AgCo5S8 (F-43m) was studied in r²SCAN, where its mean Bader atomic volume of silver equals 19.1 Å^3, its mean Bader atomic volume of cobalt equals 10.0 Å^3 and its mean Bader atomic volume of sulfur equals 18.9 Å^3. PaYS3 (Pnma) was studied in r²SCAN, where its mean Bader atomic volume of yttrium equals 14.6 Å^3, its mean Bader atomic volume of protactinium equals 20.2 Å^3 and its mean Bader atomic volume of sulfur equals 24.6 Å^3. YRhCu4 (Cmmm) was studied in r²SCAN, where its mean Bader atomic volume of yttrium equals 15.1 Å^3, its mean Bader atomic volume of rhodium equals 20.2 Å^3 and its mean Bader atomic volume of copper equals 13.4 Å^3. Within r²SCAN, BaCmF5 (C2/c) is found to have a mean Bader atomic volume of barium of 23.4 Å^3, a ⟨V_Bader⟩(Cm) of 16.3 Å^3 and a mean Bader atomic volume of fluorine of 14.3 Å^3. Within r²SCAN+rVV10, AcCl3 (P63/m) is found to have a mean Bader atomic volume of actinium of 22.7 Å^3 and a mean Bader atomic volume of chlorine of 29.0 Å^3. Fe4MgSc (F-43m) was studied in r²SCAN, where its mean Bader atomic volume of scandium equals 11.3 Å^3, its mean Bader atomic volume of magnesium equals 6.0 Å^3 and its mean Bader atomic volume of iron equals 17.7 Å^3. Rb3Mn2I2Cl5 (I4/mmm) was studied in r²SCAN+U+rVV10, where its mean Bader atomic volume of rubidium equals 27.3 Å^3, its mean Bader atomic volume of manganese equals 11.6 Å^3, its mean Bader atomic volume of iodine equals 53.9 Å^3 and its mean Bader atomic volume of chlorine equals 29.3 Å^3. AlAgLa6 (I4/mmm) was studied in r²SCAN, where its mean Bader atomic volume of lanthanum equals 31.8 Å^3, its mean Bader atomic volume of silver equals 31.8 Å^3 and its mean Bader atomic volume of aluminum equals 30.4 Å^3. PaTh2Na3Te6 (C2/m) was studied in r²SCAN+rVV10, where its mean Bader atomic volume of sodium equals 9.9 Å^3, its mean Bader atomic volume of thorium equals 25.3 Å^3, its mean Bader atomic volume of protactinium equals 25.6 Å^3 and its mean Bader atomic volume of tellurium equals 46.1 Å^3. Sn6Pt5Mg4 (R3m) was studied in r²SCAN, where its mean Bader atomic volume of magnesium equals 6.2 Å^3, its mean Bader atomic volume of platinum equals 30.5 Å^3 and its mean Bader atomic volume of tin equals 23.3 Å^3. Within r²SCAN, Ru2MnV (P4/mmm) is found to have a mean Bader atomic volume of vanadium of 9.3 Å^3, a mean Bader atomic volume of manganese of 10.1 Å^3 and a mean Bader atomic volume of ruthenium of 17.1 Å^3. CdCaCs2Cl6 (Fm-3m) was studied in r²SCAN+rVV10, where its mean Bader atomic volume of cesium equals 37.9 Å^3, its mean Bader atomic volume of calcium equals 12.6 Å^3, its mean Bader atomic volume of cadmium equals 15.3 Å^3 and its mean Bader atomic volume of chlorine equals 32.1 Å^3. Within r²SCAN, Zn3NbHf4 (P4/mmm) is found to have a mean Bader atomic volume of hafnium of 17.1 Å^3, a mean Bader atomic volume of niobium of 21.3 Å^3 and a mean Bader atomic volume of zinc of 19.2 Å^3. Within r²SCAN, Cs2K2RuO4 (C2/m) is found to have a mean Bader atomic volume of cesium of 33.7 Å^3, a mean Bader atomic volume of potassium of 20.4 Å^3, a mean Bader atomic volume of ruthenium of 19.7 Å^3 and a mean Bader atomic volume of oxygen of 16.5 Å^3. Within r²SCAN, AlIrFeHf (F-43m) is found to have a mean Bader atomic volume of hafnium of 11.7 Å^3, a mean Bader atomic volume of iron of 14.5 Å^3, a mean Bader atomic volume of iridium of 25.7 Å^3 and a mean Bader atomic volume of aluminum of 6.1 Å^3. Within r²SCAN, Ba6Ni25S27 (Pm-3m) is found to have a mean Bader atomic volume of barium of 24.7 Å^3, a mean Bader atomic volume of nickel of 11.6 Å^3 and a mean Bader atomic volume of sulfur of 21.1 Å^3. HgCaNa2F6 (R3) was studied in r²SCAN, where its mean Bader atomic volume of sodium equals 8.1 Å^3, its mean Bader atomic volume of calcium equals 12.0 Å^3, its mean Bader atomic volume of mercury equals 19.1 Å^3 and its mean Bader atomic volume of fluorine equals 16.4 Å^3. Within r²SCAN, V2Zn2BaO8 (P-3) is found to have a mean Bader atomic volume of barium of 25.8 Å^3, a mean Bader atomic volume of zinc of 11.3 Å^3, a mean Bader atomic volume of vanadium of 7.7 Å^3 and a mean Bader atomic volume of oxygen of 17.6 Å^3. Within r²SCAN, Ag2Mg5Sc5 (C2/m) is found to have a mean Bader atomic volume of scandium of 17.2 Å^3, a mean Bader atomic volume of magnesium of 18.7 Å^3 and a mean Bader atomic volume of silver of 45.0 Å^3. Within r²SCAN, ZnF3 (R-3c) is found to have a mean Bader atomic volume of zinc of 7.2 Å^3 and a mean Bader atomic volume of fluorine of 13.5 Å^3. CeOF (P4/nmm) was studied in r²SCAN+U, where its mean Bader atomic volume of cerium equals 17.8 Å^3, its mean Bader atomic volume of oxygen equals 14.6 Å^3 and its mean Bader atomic volume of fluorine equals 14.6 Å^3. Within r²SCAN, PbGeP2O8 (C2/m) is found to have a mean Bader atomic volume of lead of 21.7 Å^3, a mean Bader atomic volume of germanium of 5.7 Å^3, a mean Bader atomic volume of phosphorus of 2.8 Å^3 and a mean Bader atomic volume of oxygen of 14.4 Å^3. CuTlSb2S4 (Cmcm) was studied in r²SCAN, where its mean Bader atomic volume of thallium equals 29.4 Å^3, its mean Bader atomic volume of copper equals 13.1 Å^3, its mean Bader atomic volume of antimony equals 20.4 Å^3 and its mean Bader atomic volume of sulfur equals 25.9 Å^3. Within r²SCAN+U+rVV10, Ge2WF8 (P-1) is found to have a mean Bader atomic volume of germanium of 18.0 Å^3, a mean Bader atomic volume of tungsten of 11.3 Å^3 and a mean Bader atomic volume of fluorine of 14.0 Å^3. Within r²SCAN, ZnCo3Mn2 (Cmmm) is found to have a mean Bader atomic volume of manganese of 11.0 Å^3, a mean Bader atomic volume of cobalt of 12.6 Å^3 and a mean Bader atomic volume of zinc of 11.7 Å^3. Be13Ca (Fm-3c) was studied in r²SCAN, where its mean Bader atomic volume of calcium equals 12.4 Å^3 and its mean Bader atomic volume of beryllium equals 9.4 Å^3. PbAuCe (P63/mmc) was studied in r²SCAN, where its mean Bader atomic volume of cerium equals 23.0 Å^3, its mean Bader atomic volume of gold equals 27.9 Å^3 and its mean Bader atomic volume of lead equals 29.3 Å^3. Au2Cs6BrCl3 (C2/m) was studied in r²SCAN+rVV10, where its mean Bader atomic volume of cesium equals 40.1 Å^3, its mean Bader atomic volume of gold equals 50.6 Å^3, its mean Bader atomic volume of bromine equals 47.8 Å^3 and its mean Bader atomic volume of chlorine equals 39.8 Å^3. SnPd4SrP2 (P4/mmm) was studied in r²SCAN, where its mean Bader atomic volume of strontium equals 16.5 Å^3, its mean Bader atomic volume of palladium equals 19.1 Å^3, its mean Bader atomic volume of tin equals 17.7 Å^3 and its mean Bader atomic volume of phosphorus equals 17.7 Å^3. Within r²SCAN+rVV10, Ra3As2S8 (P-3m1) is found to have a mean Bader atomic volume of radium of 30.6 Å^3, a mean Bader atomic volume of arsenic of 13.6 Å^3 and a mean Bader atomic volume of sulfur of 30.3 Å^3. TiTa3Ge2C2 (P3m1) was studied in r²SCAN, where its mean Bader atomic volume of titanium equals 9.3 Å^3, its mean Bader atomic volume of tantalum equals 12.9 Å^3, its mean Bader atomic volume of germanium equals 19.8 Å^3 and its mean Bader atomic volume of carbon equals 11.8 Å^3. Within r²SCAN+rVV10, NbFr2IBr5 (I4mm) is found to have a mean Bader atomic volume of francium of 41.4 Å^3, a mean Bader atomic volume of niobium of 13.6 Å^3, a mean Bader atomic volume of iodine of 44.7 Å^3 and a mean Bader atomic volume of bromine of 37.7 Å^3.